Formula & Space group & Case & Method & Remark & Result & experimental value \\
\hline
Sc3Pd2 & P4/mmm & (110) surface, 9.2 Å film & N12 & doubtful: it includes the strain energy of another functional's geometry & surface energy per unit area 1.30 J/m^2 & - \\
AlH3 & Cmcm & at 300 K & r²SCAN & - & intragranular κ_lat along the a axis (grain size 100 nm) 20 W m⁻¹ K⁻¹; intragrain lattice thermal conductivity along b for a grain size of 100 nm 17 W m⁻¹ K⁻¹; lattice contribution to the thermal conductivity along c within one grain of size 100 nm 30 W m⁻¹ K⁻¹ & - \\
GeIrSe & P21 & chlorine substituting for selenium (ClSe), Wyckoff site 2a, x = 0.34, y = 0.26, z = 0.94 & r²SCAN with HSE06 band edges & - & unpaired-electron count n_unp at a net charge of +1 0.00; unpaired-electron count n_unp at a net charge of 0 1; unpaired-electron count n_unp at a net charge of -1 0.00 & - \\
K2LaBr5 (potassium lanthanum bromide) & Pnma & - & r²SCAN+rVV10 & - & E_above_hull 0.0 meV per atom; cohesive energy (E_coh) 3.86 eV atom⁻¹; mass density 4.02 g/cm^3 & K2LaBr5 (Pnma): density = 3.9 g/cm³ (single crystal, Ce-doped) \\
Li3MnTaO6 (lithium manganese tantalum oxide) & C2 & - & r²SCAN+U shifted to the HSE06 gap & - & refractive index n for 589 nm light polarised normal to (001) 2.08; nb(589 nm) 2.17; index of refraction for a-polarized light (589 nm) 2.19 & - \\
CaMg5S6 (calcium magnesium sulfide) & C2/m & for T = 300 K & r²SCAN & - & lattice thermal conductivity along the a axis 6.5 W m⁻¹ K⁻¹; b-direction phonon thermal conductivity kph 5.9 W m⁻¹ K⁻¹; c-axis lattice thermal conductivity 6.8 W m⁻¹ K⁻¹ & - \\
ZrPtCu4 & F-43m & - & r²SCAN & - & mean Bader charge on zirconium atoms 1.76 e; mean Bader charge on platinum atoms -1.09 e; mean Bader charge on copper atoms -0.17 e & - \\
MnCo7As24 (manganese cobalt arsenide) & R-3 & - & r²SCAN & - & K0 115 GPa & - \\
Ti2RhPt6 & C2/m & - & r²SCAN & - & Ti-site Vzz 1.21 ×10²¹ V/m²; asymmetry parameter η of the Ti EFG tensor 0.12; magnitude of the Ti quadrupole coupling constant 7.25 MHz; highest ν_NQR(Ti) 1.55 MHz; Rh-site Vzz -5.91 ×10²¹ V/m²; asymmetry parameter η of the Rh EFG tensor 0.07 & - \\
Zn3P2S8 & P-4n2 & sulfur vacancy defect (VS), 8i site at (0.03, 0.24, 0.37) & HSE06 & further charges may be stable & E(+2/+1) - E_VBM 0.40 eV; E_CBM - E(+2/+1) 3.06 eV; E(+1/0) - E_VBM 0.63 eV; E_CBM - E(+1/0) 2.82 eV & - \\
Hf4ZnSn intermetallic & P4/mmm & m/n superlattice, m = 1, n = 1 & SCAN & doubtful: it includes the strain energy of another functional's geometry & enthalpy of formation -0.23 eV atom⁻¹ & - \\
Ni3S8 (nickel sulfide) & R-3 & - & r²SCAN & - & saturation magnetization 0.070 T; Fermi-level spin polarization 27 % & - \\
AgNbTeO6 & P-31c & - & r²SCAN & - & Ag-site Vzz 0.25 ×10²¹ V/m²; asymmetry parameter η of the Ag EFG tensor 0.00; Nb-site Vzz 6.68 ×10²¹ V/m²; asymmetry parameter η of the Nb EFG tensor 0.00; magnitude of the Nb quadrupole coupling constant 51.7 MHz; highest ν_NQR(Nb) 8.62 MHz & - \\
Hf3GaN (hafnium gallium nitride) & Cmcm & (130) surface plane & r²SCAN & - & surface energy per unit area 1.85 J/m^2 & - \\
BaInGa intermetallic & P4/nmm & - & r²SCAN & - & spectral width of the hyperbolic regime 0.17 eV; interband ε2 averaged over 800–2500 nm 17 & - \\
D022 TaAl3 & - & +0.75% shear deformation between [100] and [001] & HSE06 & without LO-TO splitting & highest optical phonon frequency at Γ 364 cm⁻¹ & - \\